Crystal	Symmetry	System	Method	Density of states within about 0.4 eV of the Fermi level [states/eV per atom]
Pd2Au5Ag	Pbam	Cd_Au defect (site 1 of 3), 1 out of 20	HSE	0.230
Y2IrGa3	P63/mmc	Al_Ga defect, 1 out of 18	r²SCAN	0.432
Pt5S3Se6Te	P3m1	Se_S^× defect (site 3 of 3), 45 atoms/cell	vdW-DF2	0.272
Rb8Pt2As3P	Cm	-	mTASK	0.773